Computed values

* cubic intermetallic Mn2FeZn (space group F-43m, no. 216): DFT (PBEsol) (remark: doubtful) unit cell volume (16 atoms) 183.0 Å³
* GdC2 (space group I4/mmm): AM05 unit-cell volume 83.94 Å³, number of atoms in the cell 6
* tetragonal intermetallic YAu9 (space group P4/m, no. 83): DFT (r2SCAN) cell volume V (10 atoms) 184.5 Å³
* RbAg3Cd(CN)6 (space group P312): DFT (r2SCAN) conventional cell volume (Z = 1) 357.7 Å³
* tetragonal nickel oxide (NiO) (space group P4/nmm, no. 129): rev-vdW-DF2 unit cell volume (Z = 2) 41.46 Å³
* monoclinic Cd2HgSTe2 (space group C2, no. 5): DFT (PBEsol) unit cell volume (12 atoms) 325.1 Å³
* B2 RuSc (space group Pm-3m, no. 221): hybrid DFT (HSE06) unit-cell volume (2 atoms) 32.36 Å³
* tetragonal lanthanum dysprosium carbide (La3DyC8) (space group P4/mmm, no. 123): DFT (r2SCAN) cell volume V 196.2 Å³, number of atoms in the cell 12
* cubic In (space group Pm-3m, no. 221): PET-MAD-S 1.6 (machine-learned potential) unit cell volume (1 atom) 27.65 Å³, volume per atom 27.65 Å³
* Ba2Ag3Se2S2 (space group I4/mmm): DFT (r2SCAN) cell volume V 454.3 Å³, number of atoms in the cell 18, volume per atom 25.24 Å³
* trigonal indium gallium phosphide (InGa2P3) (space group P3m1, no. 156): DFT (PBEsol) unit-cell volume (6 atoms) 130.8 Å³
* tetragonal CGe2Si (space group P-4m2, no. 115): DFT (PBE) unit cell volume (Z = 1) 68.05 Å³
* tetragonal Br5ClCs2Sn (space group I4mm, no. 107): PET-OMat-S (machine-learned potential) unit-cell volume 703.8 Å³, number of formula units Z 2
* orthorhombic Ge3O8Zr (space group C222, no. 21): MACE-MPA-0 (machine-learned potential) volume of the conventional unit cell (Z = 2) 284.7 Å³
* orthorhombic barium hafnium zirconium oxide (Ba3HfZr2O9) (space group Cmmm, no. 65): DFT (PBEsol) volume of the conventional unit cell 437.7 Å³, number of formula units Z 2
* tetragonal intermetallic TaW2Mo13 (space group P4/mmm, no. 123): DFT (PBEsol) unit-cell volume 247.7 Å³, number of atoms in the cell 16, volume per atom 15.48 Å³